DFT results

Compound, Space group, Functional, Mean Bader basin volume (Ba) [Å³], Mean Bader basin volume (Mn) [Å³], Mean Bader basin volume (V) [Å³], Mean Bader basin volume (O) [Å³]
BaMnV2O8, P-3, r²SCAN+U, 23.9, 6.5, 7.6, 15.3